Computed values

Ba₅Se₄S [Immm, no. 71], Ba self-interstitial (Baᵢ); r2SCAN+rVV10 with HSE06 band edges (remark: further charges may be stable); transition level above valence band (+2/+1) 2.61 eV; transition level below conduction band (+2/+1) 0.23 eV; transition level above valence band (+1/0) 2.82 eV; transition level below conduction band (+1/0) 0.02 eV
YVO₄ (yttrium orthovanadate) [I4₁/amd, no. 141], Y antisite on the vanadium site (Y_V); DD-RSH-CAM; transition level above valence band (+4/+2) 1.74 eV; transition level below conduction band (+4/+2) 4.57 eV; transition level above valence band (+2/+1) 2.55 eV; transition level below conduction band (+2/+1) 3.76 eV
chalcopyrite BeSiAs₂, As antisite on the Si site (As_Si); r2SCAN with HSE06 band edges; transition level above valence band (+1/0) 1.06 eV; transition level below conduction band (+1/0) 0.60 eV; transition level above valence band (0/-1) 1.51 eV; transition level below conduction band (0/-1) 0.14 eV
zinc-blende gallium arsenide [F4̄3m, no. 216], Ga–Si complex (Ga_As–Si_As); r2SCAN meta-GGA; transition level above valence band (+1/0) -0.03 eV; transition level above valence band (0/-1) 0.19 eV; transition level above valence band (-1/-2) 0.57 eV; transition level above valence band (-2/-3) 0.93 eV
Cu2CdSnSe2S2 [C2], Sn vacancy; r2SCAN with HSE06 band edges (remark: further charges may be stable); transition level above valence band (+2/+1) 0.29 eV; transition level below conduction band (+2/+1) 0.57 eV; transition level above valence band (+1/0) 0.66 eV; transition level below conduction band (+1/0) 0.20 eV; transition level above valence band (0/-2) 0.70 eV; transition level below conduction band (0/-2) 0.16 eV
La3GaO6 [Cmc21], Cr on Ga's site; HSE06 hybrid DFT; transition level above valence band (0/-1) 3.93 eV; transition level below conduction band (0/-1) 1.55 eV; transition level above valence band (-1/-2) 4.62 eV; transition level below conduction band (-1/-2) 0.86 eV
HfTiO₄ (hafnium titanate) [P2/c, no. 13], substitutional Cr impurity at the Hf site (Cr_Hf); r2SCAN with HSE06 band edges (remark: further charges may be stable); transition level above valence band (+1/0) 1.48 eV; transition level below conduction band (+1/0) 3.35 eV; transition level above valence band (0/-1) 1.81 eV; transition level below conduction band (0/-1) 3.02 eV; transition level above valence band (-1/-2) 4.11 eV; transition level below conduction band (-1/-2) 0.72 eV
barium niobium oxide (Ba₄Nb₂O₉) [P6₃/m, no. 176], vacancy on the Ba sublattice (V_Ba), site 4f at 1/3 2/3 0.14; r2SCAN with HSE06 band edges (remark: further charges may be stable); transition level above valence band (+2/0) 0.95 eV; transition level below conduction band (+2/0) 4.21 eV; transition level above valence band (0/-2) 1.50 eV; transition level below conduction band (0/-2) 3.66 eV
indium aluminum oxide (In₃AlO₆) [R3̄, no. 148], substitutional Cl impurity at the O site (Cl_O), site 18f at 0.02 0.2 0.4; HSE06 hybrid DFT (remark: further charges may be stable); transition level above valence band (+1/0) 3.31 eV; transition level below conduction band (+1/0) 0.03 eV
BeCu₂SiSe₄ [I4̄2m, no. 121], substitutional P impurity at the Si site (P_Si); r2SCAN with HSE06 band edges; transition level above valence band (+1/0) 0.62 eV; transition level below conduction band (+1/0) 1.08 eV; transition level above valence band (0/-1) 0.97 eV; transition level below conduction band (0/-1) 0.73 eV
diopside (calcium magnesium metasilicate), substitutional N impurity at the O site (N_O), site 8f at 0.15 0.02 0.0; r2SCAN with HSE06 band edges; transition level above valence band (0/-1) 2.22 eV; transition level below conduction band (0/-1) 4.79 eV
Sn₂Zn₂AsP₃ [C2, no. 5], substitutional Ni impurity at the Sn site (Ni_Sn); r2SCAN with HSE06 band edges (remark: further charges may be stable); transition level above valence band (-1/-2) 0.98 eV; transition level below conduction band (-1/-2) 0.42 eV
BiO2 [C2/c], O vacancy, site 8f at 0.09 0.08 0.98; r2SCAN with HSE06 band edges (remark: further charges may be stable); transition level above valence band (+2/0) 1.37 eV; transition level below conduction band (+2/0) 0.97 eV; transition level above valence band (0/-2) 2.08 eV; transition level below conduction band (0/-2) 0.26 eV
Cu4SnP10 [R3m], Cu vacancy, site 9b at 0.16 0.84 0.21; HSE06 hybrid DFT; transition level above valence band (0/-1) 0.02 eV; transition level below conduction band (0/-1) 1.02 eV
high-barium disilicate, substitutional Cl impurity at the O site (Cl_O), site 8f at 0.23 0.01 0.91; DD-RSH-CAM; transition level above valence band (+1/-1) 6.59 eV; transition level below conduction band (+1/-1) 2.54 eV
SnBiSbO₆ [P3̄1c, no. 163], substitutional Al impurity at the Sn site (Al_Sn); HSE06 hybrid DFT (remark: further charges may be stable); transition level above valence band (0/-1) 0.02 eV; transition level below conduction band (0/-1) 3.43 eV
La₂(SeO₃)₃ (lanthanum selenite) [Pnma, no. 62], substitutional F impurity at the O site (F_O), site 4c at 0.16 0.25 0.07; DD-RSH-CAM; transition level above valence band (+1/0) 3.11 eV; transition level below conduction band (+1/0) 3.46 eV; transition level above valence band (0/-1) 3.58 eV; transition level below conduction band (0/-1) 2.99 eV
cadmium zinc selenide (CdZnSe₂) [I4̄2d, no. 122], Cd self-interstitial (Cdᵢ); HSE06 hybrid DFT (remark: further charges may be stable); transition level above valence band (+2/+1) 1.83 eV; transition level below conduction band (+2/+1) 0.07 eV; transition level above valence band (+1/0) 1.88 eV; transition level below conduction band (+1/0) 0.02 eV
TaI₂Cl₂ [Immm, no. 71], vacancy on the Cl sublattice (V_Cl); DD-RSH-CAM; transition level above valence band (+1/0) 1.69 eV; transition level below conduction band (+1/0) 0.93 eV
CdMgGe₂As₄ [I4̄, no. 82], substitutional Li impurity at the Cd site (Li_Cd); HSE06 hybrid DFT; transition level above valence band (0/-1) 0.02 eV; transition level below conduction band (0/-1) 1.09 eV
silver mercury gallium sulfide (AgHg₂GaS₄) [I4̄2m, no. 121], substitutional Mg impurity at the Ga site (Mg_Ga); r2SCAN with HSE06 band edges; transition level above valence band (0/-1) 0.21 eV; transition level below conduction band (0/-1) 0.98 eV
Pb₄O₈BP [P2₁/c, no. 14], vacancy on the O sublattice (V_O), site 4e at 0.21 0.72 0.16; r2SCAN with HSE06 band edges (remark: further charges may be stable); transition level above valence band (+2/0) 2.23 eV; transition level below conduction band (+2/0) 1.69 eV
V2O5 [Pnma], Mo on V's site, site 4c at 0.37 0.25 0.02; r2SCAN+rVV10 with HSE06 band edges; transition level above valence band (+1/0) 2.65 eV; transition level below conduction band (+1/0) 0.91 eV
bixbyite In2O3 [Ia-3], Sn on In's site next to W on In's site; PBE0; transition level above valence band (+4/+3) 2.50 eV
magnesium cadmium tin arsenide (MgCdSn₂As₄) [I4̄, no. 82], substitutional C impurity at the As site (C_As); r2SCAN+rVV10 with HSE06 band edges; transition level above valence band (0/-1) 0.02 eV; transition level below conduction band (0/-1) 0.82 eV
CaAs₂O₆ [P3̄1m, no. 162], substitutional F impurity at the O site (F_O); r2SCAN with HSE06 band edges (remark: further charges may be stable); transition level above valence band (+1/-1) 4.48 eV; transition level below conduction band (+1/-1) 1.23 eV
cadmium silicon phosphide chalcopyrite, substitutional O impurity at the P site (O_P); HSE06 hybrid DFT (remark: further charges may be stable); transition level above valence band (+1/-1) 1.73 eV; transition level below conduction band (+1/-1) 0.28 eV
barium aluminum fluoride (Ba₃AlF₉) [Pnma, no. 62], Al self-interstitial (Alᵢ); r2SCAN with HSE06 band edges (remark: further charges may be stable); transition level above valence band (+3/0) 6.33 eV; transition level below conduction band (+3/0) 2.62 eV; transition level above valence band (0/-1) 7.17 eV; transition level below conduction band (0/-1) 1.78 eV; transition level above valence band (-1/-2) 7.26 eV; transition level below conduction band (-1/-2) 1.69 eV
Zn2Si2SbAs3 [C2], Si vacancy; HSE06 hybrid DFT (remark: further charges may be stable); transition level above valence band (-2/-3) 1.32 eV; transition level below conduction band (-2/-3) 0.06 eV
stannite InZn₂CuS₄, In antisite on the Zn site (In_Zn); HSE06 hybrid DFT; transition level above valence band (+1/0) 2.01 eV; transition level below conduction band (+1/0) 0.03 eV
CdS (cadmium sulfide) [P6₃mc, no. 186], vacancy on the Cd sublattice (V_Cd), site 2b at 1/3 2/3 0.25; r2SCAN+rVV10 with HSE06 band edges (remark: further charges may be stable); transition level above valence band (+2/0) 0.62 eV; transition level below conduction band (+2/0) 1.56 eV; transition level above valence band (-1/-2) 1.23 eV; transition level below conduction band (-1/-2) 0.95 eV
Si2ON2 [Cmc21], La on Si's site; HSE06 hybrid DFT; transition level above valence band (0/-1) 1.95 eV; transition level below conduction band (0/-1) 4.64 eV